First-principles data

RbReCl6 (space group No. 148) by r²SCAN+rVV10 → mean Bader basin volume (Rb) 27.0 Å³, mean Bader basin volume (Re) 12.3 Å³, mean Bader basin volume (Cl) 27.5 Å³
CoPt3 (space group No. 44) by DFT-r2SCAN → mean Bader basin volume (Co) 10.2 Å³, mean Bader basin volume (Pt) 16.0 Å³
Tl5ICl4 (space group C2/m) by r²SCAN+rVV10 → mean Bader basin volume (Tl) 31.8 Å³, mean Bader basin volume (I) 48.0 Å³, mean Bader basin volume (Cl) 31.8 Å³
CsTa(PO4)2 (space group No. 12) by DFT-r2SCAN → mean Bader basin volume (Cs) 37.3 Å³, mean Bader basin volume (Ta) 8.8 Å³, mean Bader basin volume (P) 2.9 Å³, mean Bader basin volume (O) 17.0 Å³
SrCuZn3 (space group Cmcm) by DFT-r2SCAN → mean Bader basin volume (Sr) 19.0 Å³, mean Bader basin volume (Cu) 19.8 Å³, mean Bader basin volume (Zn) 19.4 Å³
Ti2TaZnC (space group No. 123) by DFT-r2SCAN → mean Bader basin volume (Ti) 11.0 Å³, mean Bader basin volume (Ta) 17.5 Å³, mean Bader basin volume (Zn) 20.6 Å³, mean Bader basin volume (C) 12.8 Å³
CaPdAs2 (space group No. 63) by DFT-r2SCAN → mean Bader basin volume (Ca) 14.5 Å³, mean Bader basin volume (Pd) 20.3 Å³, mean Bader basin volume (As) 24.3 Å³
Rh3Ga (space group Imm2) by DFT-r2SCAN → mean Bader basin volume (Rh) 14.7 Å³, mean Bader basin volume (Ga) 11.0 Å³